DFT results

Crystal & Space group & Method & Remark & Volume of the unit cell (hexagonal axes) [Å³] & Number of formula units Z \\
\hline
rhombohedral Ti2PdAl3 & R-3m & EAM (force field) & doubtful: it relaxed to a cell whose proportions differ from the given one's by over 8% & 306.8 & 3 \\